Computed values

We ran DFT (r2SCAN) on orthorhombic ZnNdCsTe3 (Cmcm, orthorhombic) and found that its κ_lat along the a axis at room temperature from the phonon Boltzmann equation in r2SCAN is 1.24 W/mK, its b-axis κ_l at room temperature obtained by solving the BTE with the r²SCAN functional is 0.31 W/mK, its lattice thermal conductivity along the c axis at room temperature (BTE, r2SCAN) is 0.69 W/mK, its r2SCAN BTE mean free path Λ_50 at 50% thermal conductivity accumulation at room temperature is 10.2 nm, its direction-averaged phonon thermal conductivity of the isotopically pure crystal at room temperature from the Boltzmann transport equation with r2SCAN is 0.75 W/mK and its Γ_4ph/Γ_total of heat-carrying phonons at room temperature (r2SCAN, BTE) is 14.9 %.

When trigonal In4Sc2O9 (P-3c1, trigonal) is calculated with DFT (r2SCAN), the κ_lat along the a axis at room temperature from the phonon Boltzmann equation in r2SCAN is 10.42 W/mK, the b-axis κ_l at room temperature obtained by solving the BTE with the r²SCAN functional is 10.42 W/mK, the lattice thermal conductivity along the c axis at room temperature (BTE, r2SCAN) is 10.38 W/mK, the r2SCAN BTE mean free path Λ_50 at 50% thermal conductivity accumulation at room temperature is 116.5 nm, the direction-averaged phonon thermal conductivity of the isotopically pure crystal at room temperature from the Boltzmann transport equation with r2SCAN is 10.46 W/mK and the Γ_4ph/Γ_total of heat-carrying phonons at room temperature (r2SCAN, BTE) is 4.4 %.

We ran DFT (r2SCAN) on cubic Bi2Ca3Ge3O12 (Ia-3d, cubic) and found that its κ_lat along the a axis at room temperature from the phonon Boltzmann equation in r2SCAN is 1.59 W/mK, its b-axis κ_l at room temperature obtained by solving the BTE with the r²SCAN functional is 1.59 W/mK, its lattice thermal conductivity along the c axis at room temperature (BTE, r2SCAN) is 1.59 W/mK, its r2SCAN BTE mean free path Λ_50 at 50% thermal conductivity accumulation at room temperature is 7.2 nm, its direction-averaged phonon thermal conductivity of the isotopically pure crystal at room temperature from the Boltzmann transport equation with r2SCAN is 1.64 W/mK and its Γ_4ph/Γ_total of heat-carrying phonons at room temperature (r2SCAN, BTE) is 6.6 %.